DFT results

| formula | space group | theory | result |
|---|---|---|---|
| Ru3Mo | Pm-3m, no. 221 | PET-OMat-S (machine-learned potential) | unit cell volume (4 atoms) 57.09 Å³; volume per atom 14.27 Å³ |
| ordered Ge0.5Si0.5O2 | C2, no. 5 | PBE | unit cell volume 382.2 Å³; number of atoms in the cell 24 |
| Au3Os7Ta20 | Amm2, no. 38 | r²SCAN | unit cell volume (60 atoms) 1013 Å³ |
| SnAsS3 | R-3, no. 148 | r²SCAN+rVV10 | unit cell volume (hexagonal axes, Z = 6) 764.7 Å³ |
| spinel Fe2ZnO4 | Fd-3m, no. 227 | BEEF-vdW | unit cell volume 624.4 Å³; number of formula units Z 8; volume per atom 11.15 Å³ |
| Si3PON5 | P1, no. 1 | r²SCAN | unit cell volume (Z = 1) 115.1 Å³; volume per atom 11.51 Å³ |
| NiMo2TiGe8 | Pm, no. 6 | SevenNet-l3i5 (machine-learned potential) | unit cell volume (Z = 1) 196.7 Å³ |
| BaK2I4 | I-42d, no. 122 | r²SCAN+rVV10 | unit cell volume (Z = 4) 1148 Å³ |
| TiPt2Al5 | I4/mmm | BEEF-vdW | unit cell volume (Z = 2) 247.3 Å³ |
| K3Pr2TmTe6 | C2/m | r²SCAN+rVV10 | unit cell volume (24 atoms) 871.2 Å³; volume per atom 36.30 Å³ |
| CoW2Ta3 | Cmmm, no. 65 | PBEsol | unit cell volume 379.1 Å³; number of atoms in the cell 24; volume per atom 15.80 Å³ |
| ZrCu2Si2 | Fmmm | MACE-MPA-0 (machine-learned potential) | unit cell volume 288.4 Å³; number of formula units Z 4 |